AlZr3C2 MAX phase (P63/mmc), isolated Si solute atom by r²SCAN (remark: it replaces Al) → ΔH_soln (at solute saturation) 0.69 eV, solute-induced volume change -4.8 Å³ per solute atom
orthorhombic ordered MgTe0.75S0.25 (Pmm2) by r2SCAN+rVV10 → elastic tensor component C44 21.1 GPa, elastic tensor component C55 21.0 GPa, elastic tensor component C66 9.3 GPa
cubic Ti3AlN4 (Pm-3m) by r²SCAN → elastic tensor component C11 558 GPa, elastic tensor component C12 152 GPa, elastic tensor component C44 198 GPa
trigonal PuFeSrO6 (P-31c) by r2SCAN+U → effective mass of holes in the a–b plane 5.5 mₑ, hole effective mass along [001] 16 mₑ